Simulation summary

DFT-r2SCAN predicts that La2Ru3Ge [R-3m] has a ΔEf of -0.38 eV atom⁻¹.
DFT-r2SCAN predicts that orthorhombic LaGe3 [Cmcm] has a ΔEf of -0.49 eV atom⁻¹.
GAM gives tetragonal WV2ZrN2 [I-4m2] (remark: doubtful: it includes the strain energy of another functional's geometry) a ΔEf of -0.32 eV atom⁻¹.
SCAN gives orthorhombic PdMoNb6 [Cmmm] (remark: doubtful: it includes the strain energy of another functional's geometry) a ΔEf of -0.14 eV atom⁻¹.